First-principles data

compound & symmetry & case & method & result \\
\hline
Ag$_{3}$Zn$_{6}$GaB$_{2}$O$_{12}$ & I222 & - & PBEsol & calculated VBM–CBM gap 0.21 eV \\
Na3Sc2TcO6 & C2/m & - & r2SCAN & shortest Tc–O bond length 2.06 Å; shortest Sc–O bond length 2.10 Å; shortest Na–O bond length 2.38 Å \\
YI$_{2}$Cl & C2/m & - & r2SCAN+rVV10 & m$_{dh}$* 1.3 m0; effective density of states for holes at room temperature 3.6e+19 per cm³; energy separation between the two highest valence bands 0.39 eV \\
Hf$_{2}$Zr$_{2}$S$_{5}$Se$_{3}$ & Pm & - & rev-vdW-DF2 & mean atomic volume 23.3 A^3/atom \\
RuIr$_{3}$O$_{8}$ & Immm & double counting: following, bands: r2scan, kelvin: 600 & r2SCAN+DMFT at 600 K, paramagnetic & DMFT spectral gap in the paramagnetic state 0.0 eV; DMFT mass renormalization 1.12; DMFT Sommerfeld coefficient C$_{el}$/T per formula unit 16.4 mJ/(mol K²); largest long-lived local moment along one axis in paramagnetic DMFT 0.27 μ_B; largest equal-time local moment ⟨m_z²⟩^(1/2) from dynamical mean-field theory (DMFT) 1.39 μ_B \\
HfMnAuRh & F$\bar{4}$3m & using the HfMnRuRh cell parameters & HSE06 & lowest zone-center optical phonon frequency (negative if imaginary) 113.7 cm⁻¹ \\
Ti$_{6}$MnRu$_{5}$ & Immm & - & r2SCAN & V$_{zz}$ at the Mn nucleus -0.55 ×10²¹ V/m²; Mn quadrupolar asymmetry parameter η$_{Q}$ 0.97; magnitude of C$_{Q}$(Mn) 4.36 MHz; highest pure quadrupole resonance frequency of manganese 1.16 MHz \\
NbNi$_{3}$ & P6$_{3}$/mmc & - & SevenNet-l3i5 (machine-learned potential) & bulk modulus B 205 GPa \\